Calculated properties

rev-vdW-DF2 run on Hg3(SO4)S2 (Cm) finished: unit cell volume (Z = 2) = 436.4 Å³
r2SCAN+rVV10 run on FeNb2Se6 (C2/m) finished: unit cell volume (Z = 2) = 395.5 Å³
HSEsol run on BaIr2BAs (I4mm) finished: unit cell volume = 187.1 Å³, number of formula units Z = 2
r2SCAN run on Mg5ZrTa2N8 (C2/m) finished: unit cell volume = 341.1 Å³, number of formula units Z = 2, volume per atom = 10.66 Å³